compound & space group & functional & remark & result & experiment \\
\hline
BiPbAgSe$_3$ & P2$_1$/m & r2SCAN+rVV10 & - & convex hull distance ΔE$_{hull}$ 43 meV per atom; atomisation energy per atom 3.22 eV/atom; mass density 7.94 g cm⁻³; DFT+SOC formation energy -0.318 eV/atom & - \\
TaOBr$_2$Cl & C2/m & r2SCAN+rVV10 & - & convex hull distance ΔE$_{hull}$ 2 meV per atom; atomisation energy per atom 4.89 eV/atom; mass density 5.28 g cm⁻³; DFT+SOC formation energy -1.790 eV/atom & - \\
Ca$_2$P$_2$O$_7$ & P2$_1$/c & DFT-r2SCAN & - & convex hull distance ΔE$_{hull}$ 6 meV per atom; atomisation energy per atom 5.80 eV/atom; mass density 2.95 g cm⁻³ & density 2.947 g/cm³ (α, 295.65 K) \\
Zn4MnS5 & P3m1 & DFT-r2SCAN & - & convex hull distance ΔE$_{hull}$ 9 meV per atom; atomisation energy per atom 3.39 eV/atom; mass density 3.97 g cm⁻³ & - \\
FeLuSr$_2$O$_6$ & Fm-3m & r2SCAN+U & - & convex hull distance ΔE$_{hull}$ 33 meV per atom; mass density 6.60 g cm⁻³ & - \\
WCaSbO$_6$ & C2/c & r2SCAN+U & - & convex hull distance ΔE$_{hull}$ 125 meV per atom; mass density 6.09 g cm⁻³ & - \\
Sr2YCu2NiO7 & Ima2 & r2SCAN+U & - & convex hull distance ΔE$_{hull}$ 44 meV per atom; mass density 5.58 g cm⁻³ & - \\
CuAgBa$_4$O$_6$ & Cmcm & DFT-r2SCAN & - & convex hull distance ΔE$_{hull}$ 0.0 meV per atom; atomisation energy per atom 4.81 eV/atom; mass density 6.40 g cm⁻³ & - \\
Cs2LiNpI6 & R-3m & r2SCAN+U & - & convex hull distance ΔE$_{hull}$ 7 meV per atom; mass density 4.66 g cm⁻³ & - \\
ZrAg$_2$SrCl$_8$ & P-1 & r2SCAN+rVV10 & - & convex hull distance ΔE$_{hull}$ 54 meV per atom; atomisation energy per atom 3.87 eV/atom; mass density 3.60 g cm⁻³ & - \\
ZrAgKSeS$_2$ & P2$_1$/m & DFT-r2SCAN & - & convex hull distance ΔE$_{hull}$ 0.0 meV per atom; atomisation energy per atom 4.34 eV/atom; mass density 4.33 g cm⁻³ & - \\
FeCm4OS6 & P63mc & DFT-r2SCAN & - & convex hull distance ΔE$_{hull}$ 40 meV per atom; atomisation energy per atom 5.51 eV/atom; mass density 8.51 g cm⁻³; total magnetic moment 3 μB per formula unit; DFT+SOC formation energy -2.127 eV/atom & - \\
ordered Mg$_{0.5}$Hg$_{0.5}$S & Pna2$_1$ & DFT-r2SCAN & - & convex hull distance ΔE$_{hull}$ 35 meV per atom; atomisation energy per atom 2.94 eV/atom; mass density 4.95 g cm⁻³; DFT+SOC formation energy -0.931 eV/atom & - \\
HgKF$_2$ & Pm & DFT-r2SCAN & - & convex hull distance ΔE$_{hull}$ 63 meV per atom; atomisation energy per atom 2.85 eV/atom; mass density 5.03 g cm⁻³; DFT+SOC formation energy -2.077 eV/atom & - \\
Sr$_2$H$_2$S & P-3m1 & DFT-r2SCAN & - & convex hull distance ΔE$_{hull}$ 24 meV per atom; atomisation energy per atom 3.60 eV/atom; mass density 3.28 g cm⁻³ & - \\
W$_4$NdNa$_5$O$_{16}$ & I4$_1$/a & DFT-r2SCAN & 4f levels left out & convex hull distance ΔE$_{hull}$ 5 meV per atom; mass density 5.45 g cm⁻³; DFT+SOC formation energy -2.500 eV/atom & density 5.43 g/cm³ (tetragonal, from lattice constants) \\
ordered Cd$_{0.25}$Zn$_{0.75}$S & P-43m & DFT-r2SCAN & - & convex hull distance ΔE$_{hull}$ 18 meV per atom; atomisation energy per atom 3.08 eV/atom; mass density 4.33 g cm⁻³ & - \\
Be$_2$Eu$_2$GeO$_7$ & P-42$_1$m & DFT-r2SCAN & - & convex hull distance ΔE$_{hull}$ 0.0 meV per atom; atomisation energy per atom 5.80 eV/atom; mass density 6.17 g cm⁻³ & - \\
InZnCsCl$_4$ & P2$_1$/m & r2SCAN+rVV10 & - & convex hull distance ΔE$_{hull}$ 3 meV per atom; atomisation energy per atom 3.10 eV/atom; mass density 3.65 g cm⁻³ & - \\
PbAgLiI$_4$ & Imma & r2SCAN+rVV10 & - & convex hull distance ΔE$_{hull}$ 21 meV per atom; atomisation energy per atom 2.72 eV/atom; mass density 5.47 g cm⁻³; DFT+SOC formation energy -0.713 eV/atom & - \\
CeSrLi$_2$F$_8$ & I-4 & DFT-r2SCAN & - & convex hull distance ΔE$_{hull}$ 4 meV per atom; atomisation energy per atom 5.13 eV/atom; mass density 4.17 g cm⁻³ & - \\
MgTl$_2$F$_4$ & I4/mmm & DFT-r2SCAN & - & convex hull distance ΔE$_{hull}$ 0.0 meV per atom; atomisation energy per atom 4.08 eV/atom; mass density 7.40 g cm⁻³; DFT+SOC formation energy -2.683 eV/atom & - \\
K3CeBi3Se8 & R-3m & r2SCAN+rVV10 & - & convex hull distance ΔE$_{hull}$ 30 meV per atom; atomisation energy per atom 3.52 eV/atom; mass density 5.29 g cm⁻³; DFT+SOC formation energy -1.035 eV/atom & - \\
Cr$_2$Ag$_2$PS$_6$ & C2/m & DFT-r2SCAN & - & convex hull distance ΔE$_{hull}$ 80 meV per atom; atomisation energy per atom 3.63 eV/atom; mass density 4.21 g cm⁻³ & - \\
LiCaBr3 & P21/m & r2SCAN+rVV10 & - & convex hull distance ΔE$_{hull}$ 15 meV per atom; atomisation energy per atom 3.71 eV/atom; mass density 3.29 g cm⁻³ & - \\
TlAg6F12 & R-3 & DFT-r2SCAN & - & convex hull distance ΔE$_{hull}$ 18 meV per atom; atomisation energy per atom 2.99 eV/atom; mass density 6.24 g cm⁻³; DFT+SOC formation energy -1.410 eV/atom & - \\
RuOClF & Imm2 & r2SCAN+rVV10 & - & convex hull distance ΔE$_{hull}$ 42 meV per atom; atomisation energy per atom 4.24 eV/atom; mass density 4.79 g cm⁻³ & - \\
TiO$_7$I$_2$ & Cmc2$_1$ & r2SCAN+rVV10 & - & convex hull distance ΔE$_{hull}$ 8 meV per atom; atomisation energy per atom 3.99 eV/atom; mass density 4.66 g cm⁻³; DFT+SOC formation energy -1.205 eV/atom & - \\
PtY$_2$Rb$_2$O$_6$ & C2/m & DFT-r2SCAN & - & convex hull distance ΔE$_{hull}$ 67 meV per atom; atomisation energy per atom 5.29 eV/atom; mass density 5.61 g cm⁻³; DFT+SOC formation energy -2.345 eV/atom & - \\
ordered In$_{0.25}$Ga$_{1.75}$O$_3$ & P-1 & DFT-r2SCAN & - & convex hull distance ΔE$_{hull}$ 7 meV per atom; atomisation energy per atom 4.87 eV/atom; mass density 6.04 g cm⁻³ & - \\
Cs3NaMo2S8 & P-3m1 & r2SCAN+rVV10 & - & convex hull distance ΔE$_{hull}$ 26 meV per atom; atomisation energy per atom 3.98 eV/atom; mass density 3.33 g cm⁻³ & - \\
Mn$_3$CdI$_8$ & R-3m & r2SCAN+U+rVV10 & - & convex hull distance ΔE$_{hull}$ 2 meV per atom; mass density 5.18 g cm⁻³; DFT+SOC formation energy -0.794 eV/atom & - \\